Calculated properties

Task: estimate the DFT-PBEsol result for rhombohedral KHfTe2 (potassium hafnium telluride) (R3m).
Answer: volume 29.9 Å³/atom

Q: What does DFT-r2SCAN give for tetragonal FeThN2 (iron thorium nitride) (P4/mmm)?
A: The largest atomic moment is 2.46 μB, the magnetisation is 0.61 T, the size of the spin polarisation at Fermi level is 38 % and the lead of parallel spins over the best other order is 23 meV per magnetic atom.

Task: estimate the DFT-r2SCAN result for Mo3Co4Sn2 (P-3m1) (remark: doubtful: it includes the strain energy of another functional's geometry).
Answer: formation energy 0.16 eV/atom

Task: estimate the DFT-HSE06 result for trigonal Nb3ICl7 (P3m1).
Answer: theoretical band gap 1.08 eV